Simulation summary

| Crystal | System | Functional | Remark | Result |
|---|---|---|---|---|
| In substituting for Si at the MoSi2(110)/Si(001) interface | 1.12×10¹⁴ per cm² | r2SCAN meta-GGA | an idealized interface; this method failed its lab check | energy relative to the main interface site (in place of Si, in the interior of Si) 1.16 eV; energy relative to the main interface site (in place of Si, in the seventh atomic layer of Si) 1.09 eV; energy relative to the main interface site (in place of Si, in the third atomic layer of Si) 0.17 eV; energy relative to the main interface site (in place of Si, in the interface) 0.13 eV; energy relative to the main interface site (in place of Si, in the first atomic layer of Si) 0.00 eV; energy relative to the main interface site (in place of Si, in the interior of MoSi2) 1.90 eV |
| C substituting for Ge at the PdGe(001)/Ge(111) interface | 1.2×10¹⁴ per cm² | HSE06 hybrid DFT | another sort of site lies lower; an idealized interface; the same calculation in r2SCAN failed its lab check | energy relative to the main interface site (in place of Ge, in the interior of Ge) 0.54 eV; energy relative to the main interface site (in place of Ge, in the third atomic layer of Ge) 0.24 eV; energy relative to the main interface site (in place of Ge, in the first atomic layer of Ge) 0.00 eV; energy relative to the main interface site (in place of Ge, in the interior of PdGe) 2.49 eV |
| Al segregated on the Si site at the C49-TiSi2(021)/Si(110) contact interface | 1.19×10¹⁴ per cm² | r2SCAN meta-GGA | the contact is strongly strained; an idealized interface; this method failed its lab check | energy relative to the main interface site (in place of Si, in the interior of Si) 1.18 eV; energy relative to the main interface site (in place of Si, in the fifth atomic layer of Si) 1.06 eV; energy relative to the main interface site (in place of Si, in the third atomic layer of Si) 0.82 eV; energy relative to the main interface site (in place of Si, in the first atomic layer of Si) 0.00 eV; energy relative to the main interface site (in place of Si, in the fourth atomic layer of C49-TiSi2) 0.10 eV; energy relative to the main interface site (in place of Si, in the interior of C49-TiSi2) 0.04 eV |
| substitutional Pd on the Ni site at the NiSi2(111)/Si(111) interface, type B orientation | 1.95×10¹⁴ per cm² | HSE06 hybrid DFT | another sort of site lies lower; an idealized interface; the same calculation in r2SCAN failed its lab check | energy relative to the main interface site (in place of Ni, in the second atomic layer of NiSi2) 0.00 eV; energy relative to the main interface site (in place of Ni, in the interior of NiSi2) 0.24 eV |
| Ga in place of Si at the interface of ScSi(010) on Si(001) | 1.69×10¹⁴ per cm² | r2SCAN meta-GGA | a lone dopant may differ; an idealized interface; this method failed its lab check | energy relative to the main interface site (in place of Si, in the interior of ScSi) 0.76 eV |
| Pt impurity at the Mo site of the MoSi2(110)/Si(111) heterointerface | 1.95×10¹⁴ per cm² | r2SCAN meta-GGA | another sort of site lies lower; a nearly equal site gives another shift; the contact is strongly strained; a lone dopant may differ; an idealized interface; this method failed its lab check | energy relative to the main interface site (in place of Si, in the interior of Si) 0.93 eV; energy relative to the main interface site (in place of Si, in the first atomic layer of MoSi2) -0.52 eV; energy relative to the main interface site (in place of Mo, in the second atomic layer of MoSi2) 0.00 eV; energy relative to the main interface site (in place of Mo, in the interior of MoSi2) 1.72 eV |
| Cl as an interstitial at the interface of NiSi0.5Ge0.5(10-1) on Si0.5Ge0.5(111) | 1.88×10¹⁴ per cm² | HSE06 hybrid DFT | an idealized interface; the same calculation in r2SCAN failed its lab check | energy relative to the main interface site (as an interstitial, in the interior of Si0.5Ge0.5) 2.17 eV; energy relative to the main interface site (as an interstitial, in the interface) 0.00 eV; energy relative to the main interface site (as an interstitial, in the interior of NiSi0.5Ge0.5) 3.64 eV |
| B substituting for Si at the sevenfold-coordinated CoSi2(001)/Si(001) interface | 1.69×10¹⁴ per cm² | r2SCAN meta-GGA | another sort of site lies lower; the contact is strongly strained; an idealized interface; this method failed its lab check | energy relative to the main interface site (in place of Co, in the interior of CoSi2) -0.25 eV; energy relative to the main interface site (in place of Si, in the interior of CoSi2) 1.29 eV |
| O as an interstitial at the interface of Er3Si5(0001) on Si(111) | 1.3×10¹⁴ per cm² | HSE06 hybrid DFT | another sort of site lies lower; an idealized interface; the same calculation in r2SCAN failed its lab check | energy relative to the main interface site (as an interstitial, in the interior of Si) 1.61 eV; energy relative to the main interface site (as an interstitial, in the interface) 0.00 eV; energy relative to the main interface site (as an interstitial, in the interior of Er3Si5) 1.07 eV |
| interfacial Sn_Ge or Sn_Si defect in the Ge/Si(001) heterostructure | 1.69×10¹⁴ per cm² | HSE06 hybrid DFT | - | energy relative to the main interface site (in place of Si, in the interior of Si) 0.04 eV; energy relative to the main interface site (in place of Si, in the first atomic layer of Si) 0.01 eV; energy relative to the main interface site (in place of Ge, in the second atomic layer of Ge) 0.00 eV; energy relative to the main interface site (in place of Ge, in the interior of Ge) 0.00 eV |